Calculations on CaPb2Cl6 (I4/mmm) with r²SCAN, of the electrons alone yield a birefringence of 0.011 and a refractive index of 1.966.
Calculations on NaP5 (P21/m) with r²SCAN, of the electrons alone, at long wavelengths yield a birefringence of 1.087 and a refractive index of 2.930.
Calculations on Lu2CCl2 (R-3m) with r²SCAN, of the electrons alone yield a birefringence of 0.787 and a refractive index of 2.523.
Calculations on PdTiS2 (P3m1, No. 156) with r²SCAN, of the electrons alone, at long wavelengths yield a birefringence of 0.329 and a refractive index of 5.975.
Calculations on NaTlBr4 (I-42m, No. 121) with r²SCAN, of the electrons alone, at long wavelengths yield a birefringence of 0.027 and a refractive index of 1.850.
With r²SCAN, of the electrons alone, at long wavelengths, we obtain for lithium indium ditelluride (P3m1, No. 156) a birefringence of 0.540 and a refractive index of 2.933.
Calculations on sodium hafnate (C2/m, No. 12) with r²SCAN, of the electrons alone, at long wavelengths yield a birefringence of 0.169 and a refractive index of 1.808.
With r²SCAN, of the electrons alone, at long wavelengths, we obtain for LaB3O6 (C2/c) a birefringence of 0.101 and a refractive index of 1.781. In the lab, LaB3O6 (C2/c) shows a refractive index of 1.769 (monoclinic, single crystal, at 589 nm, middle principal value).
Calculations on beryllium difluoride (P6/m, No. 175) with r²SCAN, of the electrons alone, at long wavelengths yield a birefringence of 0.010 and a refractive index of 1.243. Experiment gives BeF2 (amorphous, glass) a refractive index of 1.27 (at 589 nm).
With r²SCAN, of the electrons alone, at long wavelengths, we obtain for Na2Be3Al2F14 (P1) a birefringence of 0.005 and a refractive index of 1.316.
With r²SCAN, of the electrons alone, at long wavelengths, we obtain for K2WSe4 (Pnma) a birefringence of 0.154 and a refractive index of 2.244.
Calculations on LaICl2 (P21/m, No. 11) with r²SCAN, of the electrons alone yield a birefringence of 0.133 and a refractive index of 2.074.
Calculations on SmSCl (Pmmn) with r²SCAN, of the electrons alone, at long wavelengths yield a birefringence of 0.325 and a refractive index of 2.094.
Calculations on sodium trifluoroberyllate (P21/c, No. 14) with r²SCAN, of the electrons alone, at long wavelengths yield a birefringence of 0.010 and a refractive index of 1.333.
With r²SCAN, of the electrons alone, at long wavelengths, we obtain for double perovskite caesium silver indium bromide a birefringence of 0.000 and a refractive index of 2.035.
With r²SCAN, of the electrons alone, at long wavelengths, we obtain for Na2MgSnTe4 (I-42m, No. 121) a birefringence of 0.304 and a refractive index of 2.729.